[r²SCAN] PtNi2Si3 (R3m): unit cell volume (hexagonal axes, 18 atoms) = 244.3 Å³
[r²SCAN] SrTiO2Se (#25): unit cell volume (Z = 1) = 89.33 Å³
[HSE12s] In3GaN2Sb2 (#8): unit cell volume = 351.5 Å³, number of formula units Z = 2, volume per atom = 21.97 Å³
[rigid-ion Morse (force field)] hexagonal barium titanium oxide: unit cell volume (Z = 6) = 399.3 Å³, volume per atom = 13.31 Å³
[r²SCAN] CoRuOsAu2Al4 (Cmcm): unit cell volume = 500.0 Å³, number of formula units Z = 4
[HSE] Sc6TaO12 (#148): unit cell volume (hexagonal axes) = 651.2 Å³, number of atoms in the cell = 57
[GGA-PBE] MnP-type ruthenium monophosphide: unit cell volume (8 atoms) = 108.7 Å³
[GGA-PBEsol] MgCd2Te3 (#9): unit cell volume = 814.3 Å³, number of formula units Z = 4
[MACE-MPA-0 (machine-learned potential)] MoRh2 (#71): unit cell volume (Z = 2) = 87.74 Å³, volume per atom = 14.62 Å³
[r²SCAN+rVV10] CdTeI6 (#148): unit cell volume (hexagonal axes) = 921.6 Å³, number of formula units Z = 3, volume per atom = 38.40 Å³
[PET-MAD-S 1.6 (machine-learned potential)] PbZn4Te3Se2 (C2/m): unit cell volume (Z = 2) = 473.2 Å³
[PET-OMAD-S (machine-learned potential)] Li2VNbO6 (R-3): unit cell volume (hexagonal axes) = 294.1 Å³, number of atoms in the cell = 30
[r²SCAN] Li2PdH2 (#139): unit cell volume (10 atoms) = 98.10 Å³
[r²SCAN] Au4ZrO4 (#166): unit cell volume (hexagonal axes, Z = 3) = 390.1 Å³
[PET-OMAD-S (machine-learned potential)] Na2LiF3 (#164): unit cell volume = 66.06 Å³, number of atoms in the cell = 6
[r²SCANh] Sr2TaO3N (#107): unit cell volume (14 atoms) = 205.7 Å³, volume per atom = 14.69 Å³